DFT (r2SCAN) gives 51R-SiC (space group R3m) (at 300 K) a 50% thermal conductivity accumulation frequency at 100 nm grain size of 298 cm^-1 and a 90% thermal conductivity accumulation frequency at 100 nm grain size of 461 cm^-1. r2SCAN+rVV10 shifted to the HSE06 gap predicts that NaCu$_2$AuCl$_8$ (space group P2/m, no. 10) has a principal index of refraction at λ = 589 nm with vibration direction 26° from c of 1.95, a refractive index at 589 nm in a direction 27° from the a axis of 2.22 and a refractive index at 589 nm for light polarized along b of 2.52. DFT (r2SCAN) predicts that Cr3Si on Si(001), with segregated B has an interfacial energy of 1.75 J/m². r2SCAN with HSE06 band edges predicts that a film of NiAl on GaN (000$\bar{1}$) (remark: this method failed its lab check) has an n-type barrier height of 0.38 eV and a p-type barrier height of 2.77 eV.